Task: estimate the revPBE+D3 result for chromium germanium carbide MAX phase (space group #194).
Answer: lattice parameter a 2.900 Å and cell length c 11.871 Å
As measured, it has a = 2.95, c = 12.08 Å (MAX phase).

Q: What does r2SCAN give for the (112) facet of calcium tin telluride Ca<sub>5</sub>Sn<sub>2</sub>Te<sub>8</sub> (space group #71)?
A: The surface energy is 0.39 J m⁻².

Q: What does r²SCAN with spin–orbit coupling give for SrSF (space group #12)?
A: The spin-splitting energy ΔE (VB) is 0.00 meV, the linear spin-splitting coefficient for holes is 0.00 eV Å, the conduction-electron spin splitting is 0.00 meV and the linear spin-splitting coefficient of the conduction band is 0.00 eV Å.

Q: What does r2SCAN give for the samarium manganese gallium sulfide Sm<sub>3</sub>MnGaS<sub>7</sub> (space group #173)?
A: The density-of-states mass of conduction electrons is 3.4 m_e, the conduction-band effective DOS at 300 K is 1.6e+20 cm⁻³, the energy separation to the next conduction band of the same spin is 0.01 eV, the hole effective mass m<sub>h</sub>* is 2.3 m_e, the m<sub>dh</sub>* is 3.8 m_e and the VB effective density of states at 300 K is 1.8e+20 cm⁻³.

Q: What does r²SCAN+U+rVV10 give for KMnRhCl6 (space group P312)?
A: The Cl quadrupolar coupling magnitude is 33.7 MHz and the position of the highest-frequency peak in the chlorine NQR spectrum is 17.7 MHz.

Task: estimate the r²SCAN+rVV10 result for the Fm-3m Co<sub>2</sub>FeAl(111)/Fm-3m CaF<sub>2</sub>(111) interface (remark: this method failed a lab check: work of separation).
Answer: ideal work of separation (W<sub>sep</sub>) 1.21 J m⁻²

Q: What does r2SCAN give for the La-Ru-Ag compound La<sub>6</sub>RuAg<sub>2</sub> (space group #14)?
A: The La–Ru nearest-neighbor distance is 2.63 Å and the La–Ag nearest-neighbor distance is 3.06 Å.

Q: What does r2SCAN give for C49 hafnium digermanide (+0.75% biaxial strain in the (001) plane)?
A: The density of states within about 0.2 eV of the Fermi energy is 0.275 states/eV per atom, the E<sub>strained</sub> − E<sub>unstrained</sub> is 1.289 meV atom⁻¹ and the mean biaxial stress (tension positive) is 1.517 GPa.

Q: What does r²SCAN+rVV10 give for Ba4PNI2 (space group P2/m)?
A: The density-of-states mass of conduction electrons is 0.64 m_e, the conduction-band effective DOS at 300 K is 1.3e+19 cm⁻³, the ΔE to next CB is 1.05 eV, the hole effective mass m<sub>h</sub>* is 4.4 m_e, the m<sub>dh</sub>* is 6.3 m_e and the VB effective density of states at 300 K is 3.9e+20 cm⁻³.

Q: What does r²SCAN+D3(BJ) give for a two-dimensional crystal of ordered W<sub>0.5</sub>Mo<sub>0.5</sub>SeTe (space group #8) (2 layers)?
A: The electron effective mass m* is 0.49 m_e.

Q: What does PBEsol give for Cd<sub>5</sub>ZnS<sub>2</sub>Te<sub>4</sub> (space group #8) (-1.5% biaxial strain in the (001) plane)?
A: The electron effective mass m* is 0.07 m_e.

Q: What does PBEsol+DMFT give for KNaNbCl<sub>2</sub>Br<sub>4</sub> (space group #8) (1 + 1 superlattice)?
A: The maximum dynamically screened moment of a d shell in the paramagnetic state is 0.946 μ_B and the maximum short-time (τ = 0) d-shell moment is 1.648 μ_B.

Task: estimate the r2SCAN result for the Sc-Hf-Al compound Sc<sub>3</sub>HfAl<sub>4</sub> (space group #51).
Answer: calculated band gap 0.00 eV

Task: estimate the r²SCAN+U result for the zinc nickel titanium oxide ZnNiTiO<sub>4</sub> (space group #74) (at 300 K).
Answer: lattice contribution to the thermal conductivity along a within one grain of size 100 nm 5.6 W/(m K), b-axis κ<sub>ph</sub> within one 100 nm crystallite 9.0 W/(m K) and grain-interior phonon thermal conductivity parallel to c at 100 nm grain size 4.9 W/(m K)

Q: What does r²SCAN+U give for the zirconium vanadium oxide Zr<sub>11</sub>VO<sub>24</sub> (space group #25)?
A: The density-of-states mass of conduction electrons is 3.1 m_e, the conduction-band effective DOS at 300 K is 1.3e+20 cm⁻³, the energy separation to the next conduction band of the same spin is 0.97 eV, the spin splitting between the conduction band edges is 0.83 eV, the hole effective mass m<sub>h</sub>* is 32 m_e and the m<sub>dh</sub>* is 9.7 m_e.

Q: What does r²SCAN+rVV10 give for Sn<sub>4</sub>SiS<sub>6</sub> (space group #9)?
A: The density-of-states mass of conduction electrons is 3.1 m_e, the conduction-band effective DOS at 300 K is 1.4e+20 cm⁻³, the ΔE to next CB is 0.00 eV, the hole effective mass m<sub>h</sub>* is 1.9 m_e, the m<sub>dh</sub>* is 3.4 m_e and the VB effective density of states at 300 K is 1.6e+20 cm⁻³.

Task: estimate the r²SCAN+rVV10 result for P213 CoSi(110) on Fm-3m Cs2PbCl6(110) (remark: this method failed a lab check: work of separation).
Answer: ideal work of separation (W<sub>sep</sub>) 0.86 J m⁻²

Q: What does r²SCAN-L give for the Zr-Pd-Ga compound Zr<sub>2</sub>PdGa (space group #123)?
A: The density of states within about 0.4 eV of the Fermi energy is 0.783 states/eV per atom.

Q: What does r²SCAN+U give for Ni3HfO5 (space group P21/c)?
A: The calculated band gap is 3.52 eV.

Task: estimate the r²SCAN+rVV10 result for Sn<sub>3</sub>TeSe<sub>2</sub> (space group #62).
Answer: ρ<sub>calc</sub> 6.14 g/cm^3, formation energy with respect to competing phases 17 meV atom⁻¹ and cohesion energy 3.45 eV atom⁻¹

Task: estimate the r²SCAN+rVV10 result for HgS<sub>2</sub>O<sub>6</sub>F<sub>2</sub> (space group #147).
Answer: mean Bader atomic volume of mercury 17.6 Å³, mean Bader atomic volume of sulfur 3.7 Å³, mean Bader atomic volume of oxygen 15.9 Å³ and mean Bader atomic volume of fluorine 15.1 Å³

Q: What does r2SCAN give for the magnesium rhodium silicide MgRhSi (space group #62)?
A: The CIELAB lightness is 78, the a* is 2, the colour coordinate b* is 9 and the C*<sub>ab</sub> is 10.

Q: What does r2SCAN give for silicon (Si) (space group #12)?
A: The ε<sub>s</sub> is 12.0.
Experimentally, Si (phase not stated) has a static permittivity of 11.7 (11 K, at 1 MHz).

Task: estimate the r²SCAN and r²SCAN+rVV10 result for palladium(II) bromide (PdBr<sub>2</sub>) (space group #15).
Answer: clamped-ion dielectric permittivity ε(∞) 5.94, ε<sub>ion</sub> 0.34, optical index n 2.44, optical birefringence 0.900, optical reflectivity at photon energies below E<sub>g</sub> 0.175 and optical polarizability 11.9 Å³ per formula unit